Calculated properties

| formula | symmetry | case | method | remark | result | measured |
|---|---|---|---|---|---|---|
| CsDyCdSe<sub>3</sub> | Cmcm | - | HSE06 | 4f levels left out | calculated energy gap 3.1 eV | band gap = 2.51 eV (single crystal, (001) face) |
| Y<sub>3</sub>Fe<sub>2</sub>B<sub>2</sub>N<sub>3</sub> | I4/mmm | - | r2SCAN | - | stiffness matrix element C<sub>11</sub> 295 GPa; stiffness matrix element C<sub>12</sub> 154 GPa; stiffness matrix element C<sub>13</sub> 65.2 GPa; stiffness matrix element C<sub>33</sub> 344 GPa; stiffness matrix element C<sub>44</sub> 114 GPa; stiffness matrix element C<sub>66</sub> 160 GPa | - |
| CaY<sub>2</sub>S<sub>4</sub> | Pnma | electron carriers | HSE06+SOC | - | maximum power factor divided by relaxation time at 300 K 3.7 ×10¹⁰ W/(m K² s); maximum power factor divided by relaxation time at 600 K 10 ×10¹⁰ W/(m K² s); maximum power factor divided by relaxation time at 900 K 17 ×10¹⁰ W/(m K² s) | - |
| HfI<sub>4</sub> (hafnium tetraiodide) | P-1 | - | r²SCAN+D3(BJ) | - | cell length a 7.071 Å; b 7.256 Å; length of lattice vector c 8.448 Å | - |
| cubic perovskite cesium strontium fluoride | - | oxygen substitutional on fluorine (O<sub>F</sub>), 1/21 substitution | HSE06 | - | substitutional energy 4.1 eV | - |
| inverse spinel magnesium orthostannate | Imma | - | HSE06 | - | calculated minimum vertical band gap 4.459 eV | - |
| Li<sub>2</sub>MnGe | I4/mmm | - | r2SCAN | - | mass per unit volume 3.95 g/cc; formation energy ΔE<sub>cp</sub> relative to the most competing phases 207 meV per atom; atomization energy per atom 2.73 eV/atom; Fermi-level density of states 0.17 per eV per atom | - |
| Mg<sub>2</sub>SnSiN<sub>4</sub> | Pm | superlattice with 2/2 periodicity | WC | doubtful: it includes the strain energy of another functional's geometry | E<sub>f</sub> -0.8 eV/atom | - |
| HfCrNb<sub>2</sub>C<sub>4</sub> | C2/m | - | PBEsol+DMFT | - | largest screened d-shell local moment in the paramagnetic phase 1.472 Bohr magnetons; largest instantaneous d-shell magnetic moment 2.321 Bohr magnetons | - |
| ZrVSi | P4/nmm | - | r2SCAN | - | bulk modulus (K) 153 GPa | - |
| MgZnGeSiAs<sub>4</sub> | I-4 | +2.4% axial strain along [110] at fixed cross-section | HSE06 | - | calculated minimum vertical band gap 1.535 eV; strain energy per atom 4.667 meV per atom; uniaxial stress (tension positive) 2.736 GPa | - |
| Fdd2 PdF4(110) on Pmc21 InGaN2(010) [wurtzite (10-10)] | - | - | r²SCAN+rVV10 | - | work of separation per unit area 1.91 J m⁻²; shortest interatomic distance across the interface 1.50 Å; interface dipole potential 3.79 eV | - |